Simulation summary

BaMnMoO6 in P312 by r²SCAN+U => unit cell volume 129.4 Å³, number of atoms in the cell 9